Computed values

r2SCAN gives ThBeN2 [Cmc2_1] an electronic permittivity of 6.68. r2SCAN gives BaGeTe2 [R-3m] an electronic permittivity of 11.05, a lowest optical vibration at Γ of -32 cm⁻¹ and a highest vibration at Γ, with the longitudinal shift of 152 cm⁻¹.